Computed values

| Compound | Symmetry | System | Method | Remark | Result |
|---|---|---|---|---|---|
| Ga1 Li1 N2 Sr1 | C2/m | - | DFT-r2SCAN | - | pressure derivative of the band gap 63.0 meV/GPa; calculated volumetric deformation potential of the energy gap -5.95 eV; calculated dE_g^dir/d ln V -5.95 eV; bulk modulus 94.5 GPa |
| Cs3 Sc1 Te6 U2 | C2/m | - | r2SCAN+rVV10 | - | nearest-neighbour bond length d(Sc–Te) 3.00 Å; nearest-neighbour bond length d(U–Te) 3.18 Å; nearest-neighbour bond length d(Cs–Te) 3.74 Å |
| merwinite (tricalcium magnesium disilicate) | - | - | DFT-r2SCAN | - | frequency of the strongest IR mode 927 cm⁻¹; intensity of the strongest IR band 787 km/mol; infrared intensity sum 9301 km/mol; largest ω_LO among the polar modes 1075 cm⁻¹ |
| At2 La2 Pb1 | P-3m1 | - | DFT-HSE06 | - | calculated monolayer energy gap 0.56 eV |
| Fe1 Mo1 O7 V1 | P-1 | at 300 K | r2SCAN+U | - | median group velocity v_g of the heat carriers 2.2 km s⁻¹ |
| Ba4 O9 Pt3 | P1 | (011) surface plane | DFT-r2SCAN | may be polar | surface energy σ 0.9 J m-2 |
| In1 Mn8 Ta3 | P3m1 | - | DFT-r2SCAN | - | B_0 104 GPa |
| ordered Mg0.125Hg0.875S0.125Se0.875 | P3m1 | - | PET-MAD-S 1.6 (machine-learned potential) | without LO-TO splitting | highest optical phonon frequency at Γ 296 cm⁻¹ |